Calculated properties

cubic RhTi7 in Im-3m; r2SCAN, harmonic, at constant volume; CV(298 K) from r2SCAN harmonic phonons: 188.0 J/(mol K)
La2O3-type N3U2; DFT (r2SCAN); formation energy relative to the convex hull: 27 meV/atom; E_coh: 6.70 eV per atom; density of states at the Fermi level: 0.35 per eV per atom; Sommerfeld constant without mass enhancement: 4.15 mJ/(mol K²); mass density: 12.54 g/cc; E_form (SOC): -1.696 eV per atom; vs lab value: density = 12.45 g/cm³ (β, hexagonal); N3U2 (Ia-3): formation enthalpy = -169.4 kcal/mol, or -1.469 eV/atom (298 K, dissociation pressure)
monoclinic O9Ti3V2 in C2/c; r2SCAN+U, quasi-harmonic to first order, at constant pressure, with the electrons' part, if any; Cp(300 K) from r2SCAN+U: 263 J/(mol K)
orthorhombic ordered Ge0.25Sn0.75O2 in Pmmm; DFT (r2SCAN); softest optical mode frequency at q = 0 (negative if unstable): 78.55 1/cm; mean linear expansion coefficient α at 300 K: 3.778 10⁻⁶/K; Grüneisen constant γ at 300 K: 0.909; heat capacity at constant pressure (300 K): 54.84 J/(mol K); S at 298.15 K: 51.48 J/(mol K)
ScRhAl5 in P4/mmm; DFT (r2SCAN); formation energy relative to the convex hull: 0.0 meV/atom; E_coh: 4.59 eV per atom; density of states at the Fermi level: 0.30 per eV per atom; Sommerfeld constant without mass enhancement: 4.90 mJ/(mol K²); mass density: 3.98 g/cc
Bi2ScIrO8 in Cmmm; DFT (r2SCAN); formation energy relative to the convex hull: 102 meV/atom; E_coh: 4.71 eV per atom; density of states at the Fermi level: 0.25 per eV per atom; Sommerfeld constant without mass enhancement: 7.2 mJ/(mol K²); mass density: 8.23 g/cc; E_form (SOC): -1.431 eV per atom
Ti2MnCo3 in P-3m1; DFT (r2SCAN); formation energy relative to the convex hull: 0.0 meV/atom; E_coh: 4.86 eV per atom; density of states at the Fermi level: 0.33 per eV per atom; Sommerfeld constant without mass enhancement: 4.62 mJ/(mol K²); mass density: 7.08 g/cc
orthorhombic Ag4GaMg3 in Immm; DFT (r2SCAN); formation energy relative to the convex hull: 27 meV/atom; E_coh: 2.57 eV per atom; density of states at the Fermi level: 0.27 per eV per atom; Sommerfeld constant without mass enhancement: 5.04 mJ/(mol K²); mass density: 6.70 g/cc
monoclinic NbS2Se4Sn2 in C2/m; PBEsol+DMFT; electronic specific heat coefficient Cel/T: 5.211 mJ/(mol K²)
tetragonal Au6BaSi2 in P4/mmm; DFT (r2SCAN); formation energy relative to the convex hull: 93 meV/atom; E_coh: 3.85 eV per atom; density of states at the Fermi level: 0.24 per eV per atom; Sommerfeld constant without mass enhancement: 5.13 mJ/(mol K²); mass density: 12.86 g/cc; E_form (SOC): -0.300 eV per atom
cubic Cr3W in Fm-3m; DFT (r2SCAN); formation energy relative to the convex hull: 126 meV/atom; E_coh: 4.48 eV per atom; density of states at the Fermi level: 0.20 per eV per atom; Sommerfeld constant without mass enhancement: 1.88 mJ/(mol K²); mass density: 10.55 g/cc; E_form (SOC): 0.134 eV per atom
Sr3Cr2O8 in C2, (100) surface, 12.9 Å film; PBEsol+DMFT; electronic specific heat coefficient Cel/T: 79.26 mJ/(mol K²)
hexagonal Cl3RbV in P63/mmc; r2SCAN+U+rVV10; entropy of lattice vibrations at 50 K: 30.0 J/(mol K); entropy of lattice vibrations at 100 K: 74.0 J/(mol K); entropy of lattice vibrations at 200 K: 141.5 J/(mol K); entropy of lattice vibrations at 298 K: 187.0 J/(mol K); entropy of lattice vibrations at 600 K: 271.0 J/(mol K); entropy of lattice vibrations at 1000 K: 334.0 J/(mol K)
cubic FeMnNpU in F-43m; DFT (r2SCAN); formation energy relative to the convex hull: 0.0 meV/atom; E_coh: 4.49 eV per atom; density of states at the Fermi level: 1.08 per eV per atom; Sommerfeld constant without mass enhancement: 10.16 mJ/(mol K²); mass density: 14.91 g/cc; E_form (SOC): -0.059 eV per atom
TlSmTe2 in R-3m; r2SCAN+rVV10; heat capacity at 50 K and constant volume: 64.0 J/(mol K); heat capacity at 100 K and constant volume: 88.0 J/(mol K); heat capacity at 200 K and constant volume: 96.4 J/(mol K); heat capacity at 298 K and constant volume: 98.4 J/(mol K); heat capacity at 600 K and constant volume: 99.6 J/(mol K); heat capacity at 1000 K and constant volume: 99.6 J/(mol K)
La3ZnGe in P-1; DFT (r2SCAN); formation energy relative to the convex hull: 88 meV/atom; E_coh: 3.94 eV per atom; density of states at the Fermi level: 0.77 per eV per atom; Sommerfeld constant without mass enhancement: 9.10 mJ/(mol K²); mass density: 6.16 g/cc